According to r²SCAN, PdZn has a volume change on forming from the elements of -5.14 %, a heat of formation of -116.26 kJ/mol, an energy above competing phases of -45.46 kJ/mol, a Young's modulus of 162.700 GPa, a bulk modulus of 160.4 GPa and a shear modulus of 61.1 GPa.

According to r²SCAN, PtIn2 has a volume change on forming from the elements of -3.24 %, a heat of formation of -175.98 kJ/mol, an energy above competing phases of -14.52 kJ/mol, a Young's modulus of 85.100 GPa, a bulk modulus of 107.8 GPa and a shear modulus of 31.1 GPa.

According to r²SCAN, Ni13Ga9 has a volume change on forming from the elements of -15.0 %, a heat of formation of -799 kJ/mol, an energy above competing phases of -13.9 kJ/mol, a Young's modulus of 194 GPa, a bulk modulus of 175 GPa and a shear modulus of 74 GPa.

According to r²SCAN, Ni3Sn4 with Pb on 1 of 12 Sn sites has a volume change on forming from the elements of -12.2 %, a heat of formation of -0.212 eV/atom and an energy above competing phases of 0.028 eV/atom.

At the r²SCAN level, Pd5Al3 shows a volume change on forming from the elements of -6.60 %, a heat of formation of -665.12 kJ/mol, an energy above competing phases of 0.24 kJ/mol, a Young's modulus of 148.300 GPa, a bulk modulus of 174.3 GPa and a shear modulus of 54.6 GPa.

According to r²SCAN, Cu9Al4 with Au on 11 of 36 Cu sites and Sn on 3 of 16 Al sites has a volume change on forming from the elements of -4.54 %, a heat of formation of -0.223 eV/atom and an energy above competing phases of 0.010 eV/atom.

According to r²SCAN, NiGa5 has a volume change on forming from the elements of -11.26 %, a heat of formation of -88.50 kJ/mol and an energy above competing phases of 14.52 kJ/mol.

At the r²SCAN level, PtAl with 2 of 12 Al atoms replaced by Sb (remark: it fails the test of stability) shows a volume change on forming from the elements of -8.81 %, a heat of formation of -0.877 eV/atom and an energy above competing phases of 0.13 eV/atom.

According to r²SCAN, NiAl3 with 2 of 8 Ni atoms replaced by Pt has a volume change on forming from the elements of -0.172 %, a heat of formation of -0.480 eV/atom and an energy above competing phases of 0.013 eV/atom.

According to r²SCAN, CuGa2 co-doped with Zn (1 of 7 Cu sites) and Pb (3 of 14 Ga sites) (remark: it fails the test of stability) has a volume change on forming from the elements of -1.79 %, a heat of formation of 0.0325 eV/atom and an energy above competing phases of 0.103 eV/atom.

According to r²SCAN, CuBi with 1 of 12 Cu atoms replaced by Pd has a volume change on forming from the elements of -7.19 %, a heat of formation of 0.0557 eV/atom and an energy above competing phases of 0.081 eV/atom.

At the r²SCAN level, CuAl2 with 2 of 8 Cu atoms replaced by Au (remark: it fails the test of stability) shows a volume change on forming from the elements of 1.32 %, a heat of formation of -0.167 eV/atom and an energy above competing phases of 0.075 eV/atom.

At the r²SCAN level, CuSn with Zn on 1 of 10 Cu sites and Al on 2 of 10 Sn sites (remark: it fails the test of stability) shows a volume change on forming from the elements of -2.26 %, a heat of formation of -0.0362 eV/atom and an energy above competing phases of 0.068 eV/atom.

At the r²SCAN level, CuAl with 4 of 10 Cu atoms replaced by Pt shows a volume change on forming from the elements of 0.04 %, a heat of formation of -0.6166 eV/atom and an energy above competing phases of 0.0499 eV/atom.

According to r²SCAN, Pd2Sn co-doped with Ni (2 of 16 Pd sites) and Al (4 of 8 Sn sites) has a volume change on forming from the elements of -9.61 %, a heat of formation of -0.642 eV/atom and an energy above competing phases of 0.027 eV/atom.

At the r²SCAN level, Pt3Sb2 shows a volume change on forming from the elements of -11.5 %, a heat of formation of -183.0 kJ/mol and an energy above competing phases of -17.5 kJ/mol.

According to r²SCAN, PtSn2 co-doped with Pd (1 of 7 Pt sites) and Al (3 of 14 Sn sites) has a volume change on forming from the elements of -2.17 %, a heat of formation of -0.595 eV/atom and an energy above competing phases of 0.023 eV/atom.

At the r²SCAN level, Cu10Sn3 with Zn on 8 of 20 Cu sites and Ga on 1 of 6 Sn sites (remark: it fails the test of stability) shows a volume change on forming from the elements of -1.67 %, a heat of formation of 0.0095 eV/atom and an energy above competing phases of 0.1054 eV/atom.

According to r²SCAN, CuBi with Ni on 6 of 12 Cu sites and Zn on 1 of 12 Bi sites (remark: it fails the test of stability) has a volume change on forming from the elements of -8.98 %, a heat of formation of 0.0515 eV/atom and an energy above competing phases of 0.073 eV/atom.

At the r²SCAN level, Cu9In4 co-doped with Pt (4 of 36 Cu sites) and Zn (2 of 16 In sites) shows a volume change on forming from the elements of -8.53 %, a heat of formation of -0.114 eV/atom and an energy above competing phases of 0.050 eV/atom.

According to r²SCAN, PdSn co-doped with Au (1 of 12 Pd sites) and Sb (6 of 12 Sn sites) has a volume change on forming from the elements of -8.26 %, a heat of formation of -0.4777 eV/atom and an energy above competing phases of -0.0012 eV/atom.

According to r²SCAN, PdSn3 with Pb on 12 of 24 Sn sites has a volume change on forming from the elements of -4.21 %, a heat of formation of -0.257 eV/atom and an energy above competing phases of 0.044 eV/atom.

According to r²SCAN, Pd2Al3 has a volume change on forming from the elements of 2.44 %, a heat of formation of -390.5 kJ/mol and an energy above competing phases of -20.5 kJ/mol.

At the r²SCAN level, Pt3Sn with Ni on 6 of 15 Pt sites shows a volume change on forming from the elements of -11.91 %, a heat of formation of -0.3571 eV/atom and an energy above competing phases of 0.0357 eV/atom.